DFT results

Q: What does r2SCAN give for CsN₂O₆Tl [C2/c]?
A: The mean Bader basin volume (Cs) is 36.4 Å³, the mean Bader basin volume (Tl) is 31.6 Å³, the mean Bader basin volume (N) is 6.2 Å³ and the mean Bader basin volume (O) is 16.8 Å³.

Task: estimate the r²SCAN shifted to the HSE06 gap + SOC result for Br₆Cd₂Pb [C2/m].
Answer: refractive index at 589 nm (at 32° from a) 2.13, refractive index at 589 nm (along b) 2.18 and refractive index at 589 nm (at 42° from c) 2.23

Q: What does r²SCAN+rVV10 give for BiTe₃Y [P2₁/m] (at 300 K)?
A: The median speed (heat carriers along the worst direction) is 0.94 km/s and the median lifetime (heat carriers along the worst direction) is 46 ps.

Q: What does LDA give for BaCd₂Pd [Cmcm] (remark: doubtful: it includes the strain energy of another functional's geometry)?
A: The formation energy is -0.5 eV per atom.